Calculations on Ta2NbCdP2S2 (space group Pmn21) with DFT-r2SCAN yield an incompressibility of 94 GPa.